Simulation summary

Within r²SCAN+rVV10 with HSE06 band edges, H at an interstitial site (Hᵢ) in Zn₂TeSe [No. 122] (in the growth that favours it most) is found to have a defect formation energy at mid-gap of 2.26 eV.
A Ce atom occupying a Zn lattice site (CeZn) in Zn₂SeS [No. 115] (in the growth that favours it most) was studied in r²SCAN with HSE06 band edges, where its defect formation energy at mid-gap equals 1.63 eV.
Within r²SCAN+rVV10 with HSE06 band edges, a Se atom occupying an As lattice site (SeAs) in stibioclaudetite (SbAsO₃) (in the growth that favours it most) is found to have a defect formation energy at mid-gap of 2.29 eV.
A Li-on-In antisite (LiIn) in In₂Li₂SiSe₆ [No. 9] (site 4a at 0.34 0.07 0.01, in the growth that favours it most) was studied in r²SCAN+rVV10 with HSE06 band edges (remark: further charges may be stable), where its defect formation energy at mid-gap equals 1.19 eV.
A Ge atom occupying an As lattice site (GeAs) in monoclinic ZnAs₂ (site 4e at 0.39 0.58 0.72, in the growth that favours it most) was studied in r²SCAN with HSE06 band edges, where its defect formation energy at mid-gap equals 0.68 eV.
Within r²SCAN with HSE06 band edges, a Zr atom occupying an Y lattice site (ZrY) in tetragonal YOF [No. 129] (in the growth that favours it most) is found to have a defect formation energy at mid-gap of -0.35 eV.
Hg on In's site in HgIn4As4Se [R3m] (site 3a at 0 0 0.6, in the growth that favours it most) was studied in r²SCAN+rVV10 with HSE06 band edges, where its defect formation energy at mid-gap equals 0.85 eV.
Within r²SCAN with HSE06 band edges, Al on B's site in Ba3Al(BO3)3 [R-3] (in the growth that favours it most) (remark: further charges may be stable) is found to have a defect formation energy at mid-gap of 1.19 eV.